Computed values

* TaRuCo (P63/mmc), (10-10) surface, 3.6 Å film: PBEsol+DMFT maximum PM-phase persistent d-shell moment 0.431 μB, maximum instantaneous local moment of a d shell 1.522 μB, quasiparticle mass enhancement factor m*/mb 1.561
* V-Ni-Pd compound VNiPd6 (P4/mmm): PBEsol+DMFT maximum PM-phase persistent d-shell moment 0.699 μB, maximum instantaneous local moment of a d shell 2.010 μB
* MnPdP (manganese palladium phosphide) (P4/nmm): PBEsol+DMFT maximum PM-phase persistent d-shell moment 2.775 μB, maximum instantaneous local moment of a d shell 3.113 μB
* Fe6Co2N (iron cobalt nitride), (101) surface slab, about 8 Å thick (on the ordered crystal's own axes), with Cu for the outermost Co: PBEsol+DMFT maximum PM-phase persistent d-shell moment 2.264 μB, maximum instantaneous local moment of a d shell 2.601 μB